Calculations on gold diantimonide (AuSb<sub>2</sub>) (Pa-3, no. 205) with r2SCAN yield a volume of the unit cell (Z = 4) of 305.4 Å³. With optB86b-vdW, we obtain for body-centered cubic tantalum a volume of the unit cell (2 atoms) of 35.94 Å³. With PBE, we obtain for Cr<sub>8</sub>SmHoSi<sub>2</sub> (P6/mmm, no. 191) a volume of the unit cell of 180.4 Å³ and a number of formula units Z of 1. With r²SCAN+rVV10, we obtain for KSb5S8 (Pc) a volume of the unit cell (Z = 4) of 1446 Å³. Calculations on TaSi3C2Ge2 (P-4m2) with r2SCAN yield a volume of the unit cell (8 atoms) of 116.8 Å³. With PBE+D3, we obtain for ordered Ge<sub>0.5</sub>Si<sub>0.5</sub>O<sub>2</sub> (C2, no. 5) a volume of the unit cell (24 atoms) of 361.6 Å³ and a volume per atom of 15.07 Å³. Calculations on CuPdCaGe<sub>2</sub> (I-4m2, no. 119) with MS-PBEl yield a volume of the unit cell of 182.7 Å³ and a number of formula units Z of 2. Calculations on AlIn<sub>2</sub>P<sub>3</sub> (Imm2, no. 44) with PET-OMat-S+D3(BJ) (machine-learned potential) yield a volume of the unit cell of 282.9 Å³ and a number of formula units Z of 2. With r2SCAN, we obtain for Pt<sub>6</sub>Si<sub>5</sub> (P2<sub>1</sub>/m, no. 11) a volume of the unit cell (Z = 2) of 336.6 Å³. Calculations on CrCoTe (F-43m, no. 216) with r2SCAN yield a volume of the unit cell (Z = 4) of 207.8 Å³. With r2SCAN, we obtain for ordered HgS<sub>0.5</sub>Te<sub>0.5</sub> (P3m1, no. 156) a volume of the unit cell of 123.1 Å³ and a number of atoms in the cell of 4. Calculations on Th2Zn17-type Fe<sub>15</sub>Nd<sub>2</sub>Si<sub>2</sub> with PBE yield a volume of the unit cell (hexagonal axes, 57 atoms) of 771.2 Å³. Calculations on FeTi<sub>5</sub> (C2/m, no. 12) with SevenNet-l3i5 (machine-learned potential) yield a volume of the unit cell of 189.3 Å³ and a number of formula units Z of 2. With r2SCAN, we obtain for hexagonal YTiB4 (P6/mmm) a volume of the unit cell of 60.96 Å³ and a number of atoms in the cell of 6. Calculations on SnGe<sub>3</sub> (P-4m2, no. 115) with GFN1-xTB (tight binding) yield a volume of the unit cell of 104.3 Å³ and a number of formula units Z of 1. With r2SCAN, we obtain for Ni<sub>5</sub>Sr<sub>2</sub>Ge<sub>4</sub> (C2/m, no. 12) a volume of the unit cell of 387.4 Å³ and a number of atoms in the cell of 22. Calculations on Ta<sub>3</sub>CaPb<sub>2</sub>O<sub>9</sub> (P4/mmm, no. 123) with MACE-MPA-0 (machine-learned potential) yield a volume of the unit cell (15 atoms) of 201.3 Å³ and a volume per atom of 13.42 Å³. Calculations on Ni<sub>4</sub>CoY<sub>2</sub>Si<sub>3</sub> (P-4m2, no. 115) with PET-OMat-S (machine-learned potential) yield a volume of the unit cell (10 atoms) of 147.7 Å³. With optB88-vdW, we obtain for ZnCa<sub>3</sub>O<sub>4</sub> (Cmmm, no. 65) a volume of the unit cell (Z = 2) of 206.3 Å³. With r²SCAN+rVV10, we obtain for magnesium thioaluminate (MgAl<sub>2</sub>S<sub>4</sub>) (R-3m, no. 166) a volume of the unit cell (hexagonal axes, 21 atoms) of 430.9 Å³ and a volume per atom of 20.52 Å³. Calculations on Hf<sub>2</sub>InSbO<sub>8</sub> (Pc, no. 7) with r2SCAN yield a volume of the unit cell of 292.1 Å³, a number of atoms in the cell of 24 and a volume per atom of 12.17 Å³. With SevenNet-0 (machine-learned potential), we obtain for CoFeTi<sub>10</sub> (I4/mmm, no. 139) a volume of the unit cell (Z = 2) of 381.1 Å³. Calculations on Re<sub>2</sub>NiEu<sub>4</sub>O<sub>12</sub> (R3m, no. 160) with r²SCAN+U yield a volume of the unit cell (hexagonal axes, Z = 3) of 708.5 Å³. With PET-OMat-S (machine-learned potential), we obtain for Hf2GeSiO8 (I-4m2) a volume of the unit cell of 273.9 Å³ and a number of atoms in the cell of 24. With PBEsol, we obtain for PbFeGe (P4<sub>2</sub>/mcm, no. 132) a volume of the unit cell of 209.6 Å³ and a number of formula units Z of 4. Calculations on KCsSe (P4/nmm, no. 129) with HSE06 yield a volume of the unit cell (Z = 2) of 242.7 Å³. Calculations on vacancy-ordered double perovskite cesium tin(IV) chloride (Fm-3m, no. 225) with AM05 yield a volume of the unit cell of 1218 Å³ and a number of formula units Z of 4. With r²SCAN+rVV10, we obtain for K<sub>5</sub>O<sub>2</sub>Br<sub>3</sub> (Pcca, no. 54) a volume of the unit cell (40 atoms) of 1157 Å³. With PBE, we obtain for BST50 (BaSrTi<sub>2</sub>O<sub>6</sub>) (P4/mmm, no. 123) a volume of the unit cell (10 atoms) of 125.9 Å³ and a volume per atom of 12.59 Å³. With SOGGA, we obtain for Al<sub>4</sub>C<sub>2</sub>SSe (I-4, no. 82) a volume of the unit cell of 251.2 Å³, a number of formula units Z of 2 and a volume per atom of 15.70 Å³. Calculations on NaLiRh5CuAu4In20 (Cm) with r2SCAN yield a volume of the unit cell (128 atoms) of 2703 Å³. Calculations on HgBiFrTe<sub>3</sub> (Cmcm, no. 63) with r²SCAN+rVV10 yield a volume of the unit cell of 914.6 Å³ and a number of atoms in the cell of 24.